Computed values

Within HSE06, As substituting for Si in Mn2AlSi (P4/mmm) (1 in 8) is found to have a DOS near EF (about ±0.4 eV) of 0.407 states/eV per atom, a spin polarization near the Fermi level of -43.48 %, a total spin magnetic moment of the cell of 45.03 μ_B and a maximum atom-resolved spin moment of 3.035 μ_B.

Within PBEsol, ordered ZrHfSi0.25Ge0.75 (I4mm, No. 107) is found to have a DOS near EF (about ±0.4 eV) of 0.673 states/eV per atom, a Voigt–Reuss–Hill shear modulus of 58.23 GPa, a VRH-averaged elastic modulus E of 151.9 GPa, a single-crystal elastic constant C11 of 234.4 GPa, a single-crystal elastic constant C12 of 56.33 GPa and a single-crystal elastic constant C13 of 76.93 GPa.